Computed values

KLuP2S6 (P-1, no. 2) by DFT (r2SCAN) → Lu quadrupolar coupling constant CQ (absolute value) 893 MHz, highest Lu NQR frequency 190 MHz
grumiplucite (HgBi2S4) by optB88-vdW (remark: doubtful: it includes the strain energy of another functional's geometry) → enthalpy of formation -0.5 eV/atom
ZnTe (P6_422, no. 181), 2p3/2 core orbital of zinc by hybrid DFT (HSE06) → binding energy relative to the valence band maximum 1019.06 eV
Zn2GaPN4 (I-4), at 600 K by DFT (r2SCAN) → lattice contribution to the thermal conductivity along a within one grain of size 100 nm 8.8 W m⁻¹ K⁻¹, lattice thermal conductivity along the b axis within a single 100 nm grain 8.8 W m⁻¹ K⁻¹, intragranular κ_lat along the c axis (grain size 100 nm) 8.2 W m⁻¹ K⁻¹